Task: estimate the PBEsol result for W3C2 [Cmcm] (remark: without LO-TO splitting).
Answer: highest-frequency Γ mode without LO–TO splitting 749 cm⁻¹

Q: What does r2SCAN+rVV10 give for Li3Sr2USe6 [C2/m]?
A: The calculated direct gap E_g^dir is 1.46 eV and the calculated energy gap including spin-orbit interaction is 1.25 eV.

Q: What does r²SCAN give for BaMgPd2Ga2 [P-3m1]?
A: The Ba-5d N(E_F) per eV per Ba atom is 0.56, the Pd-4d N(E_F) per eV per Pd atom is 0.23, the Ga-4s N(E_F) per eV per Ga atom is 0.052 and the Ga-4p N(E_F) per eV per Ga atom is 0.81.

Q: What does r²SCAN give for Y2Sc3Ge4 [Pnma]?
A: The volume is 21 Å³ per atom.

Task: estimate the PET-MAD-S 1.6 (machine-learned potential) result for Sc4NbTe4 [C2/m].
Answer: ΔE_f -1.0 eV per atom

Q: What does r2SCAN with HSE06 band edges give for N on O's site in BaSr2O3 [P-3m1] (site 2d at 1/3 2/3 0.82) (remark: further charges may be stable)?
A: The unpaired electron count at charge +1 is 2, the unpaired electron count at charge 0 is 1 and the unpaired electron count at charge -1 is 0.00.

Q: What does r²SCAN give for KGeON [Pca21]?
A: The max. EO coefficient r_ij is 0.78 pm/V, the largest EO figure of merit n³r is 5.25 pm/V and the largest electro-optic n³r normalised to the permittivity along the field is 0.72 pm/V.

Q: What does r²SCAN give for K2ZnO2 [Ibam]?
A: The unsigned quadrupole coupling constant (QCC) of Zn is 11.4 MHz, the Zn NQR frequency ν_NQR (highest line) is 3.21 MHz, the oxygen electric field gradient (V_zz) is -4.71 ×10²¹ V/m², the η of the EFG at O is 0.24, the unsigned quadrupole coupling constant (QCC) of O is 2.92 MHz and the O NQR frequency ν_NQR (highest line) is 0.865 MHz.

Q: What does r²SCAN give for HfVIr(1 2 1) [Imma]?
A: The surface energy is 2.7 J m⁻².

Task: estimate the r2SCAN+rVV10 result for ZrHI3 [Ima2].
Answer: energy above the ground-state hull 52 meV/atom, cohesive energy (E_coh) 3.38 eV per atom, density 3.74 g cm⁻³ and E_form (SOC) -0.832 eV per atom

Task: estimate the r²SCAN result for La3Cu2Ge4 [C2/m].
Answer: modulus of rigidity 55.0 GPa, E 135 GPa, Poisson's coefficient ν 0.23, density 6.85 g cm⁻³, bulk modulus of elasticity 82.6 GPa and universal anisotropic index 0.13

Task: estimate the r²SCAN result for BaNiCuSi [P-6m2].
Answer: incompressibility 73 GPa

Task: estimate the r²SCAN result for Ti3Co2 [P4/mmm].
Answer: small-sphere absorption in water over the 400–700 nm range 9.4 μm²/μm³ and small-sphere absorption in water over the 700–1350 nm range 5.8 μm²/μm³

Q: What does HSE06+SOC give for Sr2SnTe3 [Immm]?
A: The undoped conductivity σ divided by scattering time τ at 900 K is 0.0025 ×10¹⁸ per Ω m s.

Q: What does LDA give for CdCN2 [I-4m2]?
A: The total (electronic + ionic) dielectric constant is 7.

Q: What does r²SCAN give for Zr2TcPd [Fm-3m]?
A: The electronic DOS at the Fermi energy is 0.74 per eV per atom.

Q: What does r²SCAN give for FeZn2Al [I-4m2]?
A: The volume is 13 Å³ per atom.

Q: What does SevenNet-l3i5 (machine-learned potential) give for SrCaS4 [P4/nbm]?
A: The incompressibility is 45 GPa.

Q: What does r2SCAN+rVV10 give for Na4LaAc3Te8 [R-3m]?
A: The calculated energy gap including spin-orbit interaction is 1.65 eV.

Task: estimate the r²SCAN result for Cu3NbSe2S2 [Cmm2] (at 600 K).
Answer: κ_L,a 2.4 W/(m K), b-axis lattice thermal conductivity 2.3 W/(m K) and κ_L,c 2.4 W/(m K)

Task: estimate the r2SCAN+SOC result for RbLiHfSe3 [Cmcm].
Answer: magnitude of the valence-band spin splitting 0.00 meV, valence-band linear Rashba/Dresselhaus spin-splitting coefficient 0.00 eV Å, spin-splitting energy ΔE (CB) 0.00 meV and spin-splitting coefficient α for conduction electrons 0.00 eV Å

Q: What does r2SCAN+rVV10 give for BiSb3Se6 [P21/m]?
A: The electron effective mass m* is 0.22 mₑ.

Q: What does r2SCAN's bands fitted to HSE06's (with spin-orbit coupling) give for InGa18AlN20 [Pmm2] (temperature: 300, bands: hse06, carriers: holes, doping: 19)?
A: The E_g used (HSE06+SOC) is 2.56 eV.

Q: What does r2SCAN+U give for K3CoF6 [C2/m]?
A: The n(K 3p) per atom summed over filled states is 6.0, the barycentre of the filled part of the K 3p band referenced to the valence band edge E_v is -10.31 eV, the n(Co 3d) per atom summed over filled states is 6.6, the barycentre of the filled part of the Co 3d band referenced to the valence band edge E_v is -4.19 eV, the n(F 2p) per atom summed over filled states is 5.7 and the barycentre of the filled part of the F 2p band referenced to the valence band edge E_v is -1.83 eV.

Q: What does r²SCAN give for LiScVO4 [Imma] (remark: without scattering by spins)?
A: The r2SCAN phonon thermal conductivity in the a direction at 300 K from Boltzmann transport theory is 8.01 W/(m K), the phonon thermal conductivity along b at 300 K from r²SCAN Boltzmann transport calculations is 6.28 W/(m K), the κ_ph ∥ c (300 K, BTE, r2SCAN) is 7.38 W/(m K), the directionally averaged lattice thermal conductivity κ_l at 300 K for a monoisotopic composition (Peierls–Boltzmann equation, r2SCAN) is 7.24 W/(m K) and the lattice thermal conductivity along the most conductive direction at 300 K (BTE, r2SCAN) is 8.01 W/(m K).

Experiment gives FeBO3 (trigonal, R-3c) a density of 4.28 g/cm³ (298 K, X-ray density).
Task: estimate the r2SCAN+U result for FeBO3 [P63/mmc].
Answer: energy above the ground-state hull 148 meV/atom and density 3.31 g cm⁻³

Q: What does r²SCAN give for InAlTe2 [C2/m]?
A: The lowest q = 0 optical phonon frequency ν_opt (minus sign if imaginary) is -27.01 cm⁻¹.

Q: What does r²SCAN give for ZnTa2O6 [Imm2]?
A: The specific heat capacity at constant volume c_V (T = 298 K) is 0.329 J/g·K.

Task: estimate the r²SCAN result for Gd4RhCd [F-43m].
Answer: net magnetic moment μ 0.6 μ_B/atom

Task: estimate the r2SCAN+SOC result for hP12-WB2 [P63/mmc] (remark: The undoped crystal's own electrons and holes change the coefficient by 10 μV/K or more up to 10²¹ per cm³ at 300 K, up to 10²¹ at 600 K and up to 10²¹ at 900 K, and the second set's often at heavier doping and lower temperature too. Those values, of which some even have their sign reversed, hang on the overlap, and on giving electrons and holes the same relaxation time. r2SCAN can close a real gap).
Answer: Seebeck coefficient S of the undoped material at 600 K -5 μV K⁻¹ and Seebeck coefficient S of the undoped material at 900 K -7 μV K⁻¹

Q: What does r²SCAN give for La3Ni4Sn2 [C2/m]?
A: The 46 component of the elastic stiffness tensor in Voigt notation is -0.4 GPa.

Task: estimate the r2SCAN+rVV10 result for Fm-3m Cu(111) on R-3m KYS2(0001), fit 4.
Answer: shortest distance across the interface 3.17 Å and potential step due to the interface dipole 2.60 eV